Simulation summary

formula; space group; method; result
Ru3Nb5; P4/mmm; MACE-MPA-0 (machine-learned potential); "conventional cell volume 131.8 Å³; number of atoms in the cell 8; volume per atom 16.48 Å³"
CuMn2AlO6; Ibca; r2SCAN+U; "conventional cell volume (80 atoms) 779.2 Å³; volume per atom 9.740 Å³"
Hg7In4; P4/mmm; DFT-r2SCAN; "conventional cell volume 292.8 Å³; number of atoms in the cell 11"
Ni2La2O5; C2/c; r2SCAN+U; "conventional cell volume (Z = 4) 458.3 Å³; volume per atom 12.73 Å³"
AlGaHgSeTe3; P1; DFT-r2SCAN; conventional cell volume (7 atoms) 218.8 Å³
PbMgCa; Pnma; DFT-r2SCAN; "conventional cell volume (Z = 4) 332.6 Å³; volume per atom 27.71 Å³"
PtLaAsO6; P312; DFT (LDA); "conventional cell volume (9 atoms) 112.9 Å³; volume per atom 12.55 Å³"
USi3; Pm-3m; vdW-DF2; conventional cell volume (Z = 1) 72.16 Å³
OsTaB; P-62m; DFT-PBE; "conventional cell volume 113.0 Å³; number of formula units Z 3; volume per atom 12.56 Å³"
SnCaBr4; C2/m; DFT (LDA); "conventional cell volume 368.0 Å³; number of formula units Z 2; volume per atom 30.67 Å³"
IrBiS; P213; r2SCAN+D4; "conventional cell volume (12 atoms) 234.1 Å³; volume per atom 19.51 Å³"
SiGe; P-3m1; DFT (LDA); "conventional cell volume (4 atoms) 83.66 Å³; volume per atom 20.91 Å³"
TlAgSe2; I-4m2; r2SCAN+rVV10; "conventional cell volume (Z = 2) 197.1 Å³; volume per atom 24.64 Å³"
V2SiTe4; P-1; r2SCAN+rVV10; "conventional cell volume (14 atoms) 339.9 Å³; volume per atom 24.28 Å³"
HgHf5; P4/mmm; DFT-HSE06; "conventional cell volume (Z = 1) 133.9 Å³; volume per atom 22.31 Å³"
Mn2LiRb3Br9; P-3m1; r2SCAN+U+rVV10; "conventional cell volume 436.6 Å³; number of formula units Z 1"